Simulation summary

formula	space group	theory	result
Sc₂VPt₉ intermetallic	P4/mmm	r2SCAN	magnetisation 0.060 T; spin polarisation at Fermi level 18 %
YFe₄Ga intermetallic	F4̄3m	r2SCAN	magnetisation 1.25 T; spin polarisation at Fermi level -31 %
Sr₂CrWO₆ (strontium chromium tungsten oxide)	P2₁/c	r2SCAN+U	magnetisation 0.19 T
Hf₂CoCu intermetallic	P4/mmm	r2SCAN	magnetisation 0.080 T; spin polarisation at Fermi level -4 %
Co₅MnS₈ (cobalt manganese sulfide)	F4̄3m	r2SCAN	magnetisation 0.11 T
BaSrBiMgO₆	F4̄3m	r2SCAN	magnetisation 0.083 T; spin polarisation at Fermi level -99 %
LaMnN₂ (lanthanum manganese nitride)	Pmmn	r2SCAN	magnetisation 0.00 T; lead of parallel spins over the best other order -193 meV per magnetic atom
V4FeRu	P4/mmm	r2SCAN	magnetisation 0.049 T; spin polarisation at Fermi level 14 %